First-principles data

r2SCAN run on Pd2Si [P-62m] finished: cell volume = 127.4 Å³, number of atoms in the cell = 9, volume per atom = 14.15 Å³
r2SCAN run on indium metal [P63/mmc] finished: unit cell volume (4 atoms) = 105.5 Å³